amorphous arsenic-tellurium-selenium (19 at.% As, 34 at.% Te and 47 at.% Se)
functional: r²SCAN+rVV10
remark: a learned potential made the glass
specific heat capacity in the harmonic approximation at 100 K: 0.202 J/(g K)
specific heat capacity in the harmonic approximation at 150 K: 0.230 J/(g K)
specific heat capacity in the harmonic approximation at 200 K: 0.243 J/(g K)
specific heat capacity in the harmonic approximation at 250 K: 0.250 J/(g K)
specific heat capacity in the harmonic approximation at 300 K: 0.254 J/(g K)
specific heat capacity in the harmonic approximation at 400 K: 0.258 J/(g K)

amorphous tin-germanium-antimony-tellurium (15 at.% Sn, 22 at.% Ge, 27 at.% Sb and 36 at.% Te)
functional: r²SCAN+rVV10
remark: a learned potential made the glass
specific heat capacity in the harmonic approximation at 100 K: 0.179 J/(g K)
specific heat capacity in the harmonic approximation at 150 K: 0.200 J/(g K)
specific heat capacity in the harmonic approximation at 200 K: 0.209 J/(g K)
specific heat capacity in the harmonic approximation at 250 K: 0.213 J/(g K)
specific heat capacity in the harmonic approximation at 300 K: 0.216 J/(g K)
specific heat capacity in the harmonic approximation at 400 K: 0.218 J/(g K)

amorphous Fe66Si20B14
functional: r²SCAN
remark: a learned potential made the glass
specific heat capacity in the harmonic approximation at 100 K: 0.241 J/(g K)
specific heat capacity in the harmonic approximation at 150 K: 0.350 J/(g K)
specific heat capacity in the harmonic approximation at 200 K: 0.417 J/(g K)
specific heat capacity in the harmonic approximation at 250 K: 0.459 J/(g K)
specific heat capacity in the harmonic approximation at 300 K: 0.486 J/(g K)
specific heat capacity in the harmonic approximation at 400 K: 0.517 J/(g K)

amorphous Hf19.7Zr11.3Al4.2O57.6N7.1
functional: r²SCAN+rVV10
remark: a learned potential made the glass
specific heat capacity in the harmonic approximation at 100 K: 0.131 J/(g K)
specific heat capacity in the harmonic approximation at 150 K: 0.200 J/(g K)
specific heat capacity in the harmonic approximation at 200 K: 0.255 J/(g K)
specific heat capacity in the harmonic approximation at 250 K: 0.296 J/(g K)
specific heat capacity in the harmonic approximation at 300 K: 0.327 J/(g K)
specific heat capacity in the harmonic approximation at 400 K: 0.366 J/(g K)

amorphous titanium-copper-iridium-cobalt (52 at.% Ti, 30 at.% Cu, 13 at.% Ir and 5 at.% Co)
functional: r²SCAN
remark: a learned potential made the glass; some cells are partly ordered
specific heat capacity in the harmonic approximation at 100 K: 0.213 J/(g K)
specific heat capacity in the harmonic approximation at 150 K: 0.273 J/(g K)
specific heat capacity in the harmonic approximation at 200 K: 0.301 J/(g K)
specific heat capacity in the harmonic approximation at 250 K: 0.316 J/(g K)
specific heat capacity in the harmonic approximation at 300 K: 0.325 J/(g K)
specific heat capacity in the harmonic approximation at 400 K: 0.334 J/(g K)

amorphous germanium-arsenic-antimony-tellurium (31 at.% Ge, 25 at.% As, 13 at.% Sb and 31 at.% Te)
functional: r²SCAN+rVV10
remark: a learned potential made the glass
specific heat capacity in the harmonic approximation at 500 K: 0.254 J/(g K)
specific heat capacity in the harmonic approximation at 600 K: 0.256 J/(g K)

amorphous Ta-Ti-Hf-O (cation ratio Ta:Ti:Hf = 75:14:11)
functional: r²SCAN+rVV10
remark: a learned potential made the glass
specific heat capacity in the harmonic approximation at 500 K: 0.370 J/(g K)
specific heat capacity in the harmonic approximation at 600 K: 0.384 J/(g K)

amorphous Sc-doped Ta2O5 (11 cation % Sc)
functional: r²SCAN+rVV10
remark: a learned potential made the glass
specific heat capacity in the harmonic approximation at 100 K: 0.130 J/(g K)
specific heat capacity in the harmonic approximation at 150 K: 0.192 J/(g K)
specific heat capacity in the harmonic approximation at 200 K: 0.240 J/(g K)
specific heat capacity in the harmonic approximation at 250 K: 0.277 J/(g K)
specific heat capacity in the harmonic approximation at 300 K: 0.305 J/(g K)
specific heat capacity in the harmonic approximation at 400 K: 0.342 J/(g K)

amorphous Si36Al35Hf29 oxynitride with 20% N
functional: r²SCAN+rVV10
remark: a learned potential made the glass
specific heat capacity in the harmonic approximation at 500 K: 0.566 J/(g K)
specific heat capacity in the harmonic approximation at 600 K: 0.596 J/(g K)

amorphous Si65Y27Al8 oxide
functional: r²SCAN+rVV10
remark: a learned potential made the glass
specific heat capacity in the harmonic approximation at 500 K: 0.782 J/(g K)
specific heat capacity in the harmonic approximation at 600 K: 0.826 J/(g K)

amorphous In-Zn-Ga-Al-O (cation ratio In:Zn:Ga:Al = 28:28:26:18)
functional: r²SCAN+rVV10
remark: a learned potential made the glass
specific heat capacity in the harmonic approximation at 100 K: 0.201 J/(g K)
specific heat capacity in the harmonic approximation at 150 K: 0.295 J/(g K)
specific heat capacity in the harmonic approximation at 200 K: 0.369 J/(g K)
specific heat capacity in the harmonic approximation at 250 K: 0.425 J/(g K)
specific heat capacity in the harmonic approximation at 300 K: 0.466 J/(g K)
specific heat capacity in the harmonic approximation at 400 K: 0.520 J/(g K)

amorphous Si-B-Ge-Sr-O (cation ratio Si:B:Ge:Sr = 52:28:12:8)
functional: r²SCAN+rVV10
remark: a learned potential made the glass
specific heat capacity in the harmonic approximation at 100 K: 0.265 J/(g K)
specific heat capacity in the harmonic approximation at 150 K: 0.393 J/(g K)
specific heat capacity in the harmonic approximation at 200 K: 0.501 J/(g K)
specific heat capacity in the harmonic approximation at 250 K: 0.591 J/(g K)
specific heat capacity in the harmonic approximation at 300 K: 0.669 J/(g K)
specific heat capacity in the harmonic approximation at 400 K: 0.788 J/(g K)